Calculated properties

monoclinic LaMoO5 (P21/c, No. 14), free holes
functional: HSE06 with spin–orbit coupling
remark: The holes are so heavy that they may hop rather than move in bands, which the calculation assumes
S (900 K, doping 1e+18 cm⁻³): 782 μV K⁻¹
S (900 K, doping 1e+19 cm⁻³): 584 μV K⁻¹
S (900 K, doping 1e+20 cm⁻³): 384 μV K⁻¹
S (900 K, doping 1e+21 cm⁻³): 176 μV K⁻¹

cubic TiFeCoGa (F-43m, No. 216), electron carriers
functional: HSE06 with spin–orbit coupling
S (900 K, doping 1e+19 cm⁻³): -626 μV K⁻¹
S (900 K, doping 1e+20 cm⁻³): -449 μV K⁻¹
S (900 K, doping 1e+21 cm⁻³): -256 μV K⁻¹

trigonal KNaTeO3·3H2O (P31c, No. 159), free holes
functional: r2SCAN with spin–orbit coupling
S (900 K, doping 1e+18 cm⁻³): 796 μV K⁻¹
S (900 K, doping 1e+19 cm⁻³): 598 μV K⁻¹
S (900 K, doping 1e+20 cm⁻³): 399 μV K⁻¹
S (900 K, doping 1e+21 cm⁻³): 194 μV K⁻¹

orthorhombic MgTiN2 (Pnma, No. 62), free holes
functional: r2SCAN with spin–orbit coupling
remark: The undoped crystal's own electrons and holes change the coefficient by 10 μV/K or more up to 10¹⁸ per cm³ at 900 K, and the second set's often at heavier doping and lower temperature too. Those values hang on the gap, and on giving electrons and holes the same relaxation time. r2SCAN usually makes a gap too narrow. HSE06 gives these bands a gap of 1.65 eV
S (900 K, doping 1e+18 cm⁻³): 507 μV K⁻¹
S (900 K, doping 1e+19 cm⁻³): 351 μV K⁻¹
S (900 K, doping 1e+20 cm⁻³): 169 μV K⁻¹

Ga2Se2S (Cc), holes
functional: r2SCAN with spin–orbit coupling
S (900 K, doping 1e+18 cm⁻³): 733 μV K⁻¹
S (900 K, doping 1e+19 cm⁻³): 535 μV K⁻¹
S (900 K, doping 1e+20 cm⁻³): 338 μV K⁻¹
S (900 K, doping 1e+21 cm⁻³): 150 μV K⁻¹

ZnSe (Fm-3m), electrons
functional: HSE06 with spin–orbit coupling
S (900 K, doping 1e+18 cm⁻³): 40 μV K⁻¹
S (900 K, doping 1e+19 cm⁻³): 38 μV K⁻¹
S (900 K, doping 1e+20 cm⁻³): 22 μV K⁻¹

monoclinic Ba2SrB2S6 (C2/m, No. 12), electron carriers
functional: HSE06 with spin–orbit coupling
S (900 K, doping 1e+18 cm⁻³): -676 μV K⁻¹
S (900 K, doping 1e+19 cm⁻³): -478 μV K⁻¹
S (900 K, doping 1e+20 cm⁻³): -288 μV K⁻¹
S (900 K, doping 1e+21 cm⁻³): -127 μV K⁻¹

CaSb2O4 (C2/m), holes
functional: r2SCAN with spin–orbit coupling
S (900 K, doping 1e+18 cm⁻³): 723 μV K⁻¹
S (900 K, doping 1e+19 cm⁻³): 525 μV K⁻¹
S (900 K, doping 1e+20 cm⁻³): 329 μV K⁻¹
S (900 K, doping 1e+21 cm⁻³): 154 μV K⁻¹